DFT results

| crystal | space group | system | functional | remark | result | experiment |
|---|---|---|---|---|---|---|
| a-Zr₀.₇P₀.₃O₁.₈₄N₀.₂/4H-SiC insulator-semiconductor interface | - | - | r²SCAN with hybrid band edges | a learned potential made the glass | hole barrier from the semiconductor into the insulator 1.692 eV | - |
| elemental silicon-I | - | silicon self-interstitial adjacent to a substitutional antimony atom (Siᵢ–Sb_Si) | HSE06 hybrid DFT | - | M_tot (q = +3) 0 μ_B; M_tot (q = +2) 1 μ_B; M_tot (q = 0) 1 μ_B | - |
| tetragonal CsH₄F₅ | I4₁/a, #88 | - | r2SCAN meta-GGA | - | computed E_gap 8.25 eV | - |
| rhombohedral BiFe(BO₃)₂ | R3̄, #148 | - | r²SCAN+U | - | electron band mass 20.00 m_e | - |
| orthorhombic In₄AsP₃ | Amm2, #38 | carbon incorporated on the phosphorus sublattice (C_P), Wyckoff position 4d (0, 0.25, 0.62), growth conditions most favorable for the defect | r²SCAN+rVV10 with HSE06 band edges | - | energy of defect formation with the Fermi level at the gap centre 2.45 eV | - |
| HfRhP | Pnma | - | r2SCAN meta-GGA | - | EFG V_zz (Hf) -8.26 ×10²¹ V/m²; (V_xx − V_yy)/V_zz at the Hf site 0.06; magnitude of C_Q(Hf) 673 MHz; highest-frequency Hf NQR line 144 MHz; EFG V_zz (Rh) -1.02 ×10²¹ V/m²; (V_xx − V_yy)/V_zz at the Rh site 0.69 | - |
| orthorhombic ErSeO₃Cl | Pnma, #62 | (0 1 0)-oriented surface, 3.5 Å slab | HSE06 hybrid DFT | - | net magnetic moment μ 0.50 μB per atom | - |
| monoclinic Rb₂CaCd₂S₄ | C2/m, #12 | - | r²SCAN+rVV10 | - | computed minimum vertical gap between the valence and conduction bands 2.21 eV | - |
| monoclinic KBeGaAs₂ | C2/m, #12 | - | r²SCAN + SOC | - | valence-band spin splitting Δ_v 0.00 meV; VB spin-splitting coefficient α 0.00 eV Å; conduction band spin-splitting energy 0.00 meV; linear spin-splitting coefficient of the conduction band 0.00 eV Å | - |
| monoclinic Gd₅Y₃O₁₂ | C2, #5 | - | r²SCAN, with HSE06's ε∞ | - | static dielectric constant 13.6 | - |
| Mo₃La on a-ZrO₂ | - | - | r²SCAN with HSE06 band edges | a learned potential made the glass; doubtful | p-type SBH 4.30 eV | - |
| chalcopyrite BeGeAs₂ | - | (2 1 1)-oriented surface | r²SCAN+rVV10 | - | surface energy σ 1.16 J/m² | - |
| tetragonal Ta₄GaB | P4/mcc, #124 | (1 0 1)-oriented surface, 9.6 Å slab | HSE12 | doubtful: it includes the strain energy of another functional's geometry | surface energy σ 3.25 J/m² | - |
| cubic MnTeS | F4̄3m, #216 | - | r2SCAN meta-GGA | - | number of electrons in occupied 3p states per S atom 4.7; S 3p-band center vs. VBM (occupied states) -3.47 eV | - |
| zinc-blende beryllium monosulfide | - | - | r2SCAN meta-GGA | - | crystallographic density D_x 2.36 g/cm3; ΔE vs. competing phases -1222 meV atom⁻¹; cohesive energy per atom 4.60 eV/atom | density = 2.36 g/cm³ (cubic, 298 K), cohesive energy = 824 kJ/mol (heats of formation) |
| tetragonal Fe₄Al₃Si | I4/mmm, #139 | - | r2SCAN meta-GGA | - | bulk modulus B 103 GPa | - |
| FeO | C2/c | - | r²SCAN+U | - | G 62.7 GPa; Young's modulus 167 GPa; Poisson's ratio 0.33; crystallographic density D_x 5.79 g/cm3; K 159 GPa; universal elastic anisotropy index 0.44 | FeO (Fm-3m): density = 5870 kg/m³; FeO (cubic, Fm-3m): shear modulus = 46.8 GPa (single crystal, isotropic average from single-crystal constants, nonstoichiometric wüstite, zero-pressure value of linear fit, GHz ultrasonic interferometry); FeO (wüstite, Fm-3m): bulk modulus = 154 GPa (isothermal, high-pressure XRD) |
| trigonal NbZr₅C₆ | P3̄m1, #164 | - | HSE06 hybrid DFT | - | atomic volume 12.5 Å³/atom | - |
| trigonal BaMg₅Sb₄ | P3̄m1, #164 | CB electrons | r²SCAN + SOC | The undoped crystal's own electrons and holes change the coefficient by 10 μV/K or more up to 10¹⁸ per cm³ at 600 K and up to 10¹⁹ at 900 K, and the second set's often at heavier doping and lower temperature too. Those values hang on the gap, and on giving electrons and holes the same relaxation time. r2SCAN usually makes a gap too narrow. HSE06 gives these bands a gap of 0.65 eV | Seebeck coefficient (1e+18 cm⁻³ doping, 900 K) -277 μV K⁻¹; Seebeck coefficient (1e+19 cm⁻³ doping, 900 K) -408 μV K⁻¹; Seebeck coefficient (1e+20 cm⁻³ doping, 900 K) -236 μV K⁻¹; Seebeck coefficient (1e+21 cm⁻³ doping, 900 K) -82 μV K⁻¹ | - |
| tetragonal Ce₄AmN₅ | I4/mmm, #139 | - | r2SCAN meta-GGA | - | D(E_F) 0.82 per eV per atom | - |
| Ca2Ir3AgGe4 | P-4m2 | - | r2SCAN meta-GGA | - | ε_2^inter(0.5 eV) 79; ε_2^inter(0.75 eV) 58; ε_2^inter(1 eV) 43; ε_2^inter(1.25 eV) 38; ε_2^inter(1.5 eV) 25; ε_2^inter(2 eV) 9.2 | - |
| trigonal Sc₂WRu₃ | P3̄m1, #164 | - | r2SCAN meta-GGA | - | product of resistivity and electron mean free path along the least favourable axis 21.7 ×10⁻¹⁶ Ω m² | - |
| monoclinic TaSb₂(101̄)/trigonal ZrS₂(0001) junction | - | - | r²SCAN+rVV10 | - | shortest nearest-neighbour distance across the interface 3.06 Å; interface dipole potential step ΔV -0.58 eV | - |
| tetragonal Cs₂BaNp₂O₇ | I4/mmm, #139 | - | r²SCAN shifted to the HSE06 gap | - | n_⊥c (λ = 589 nm) 1.97; refractive index n_c at 589 nm 2.02 | - |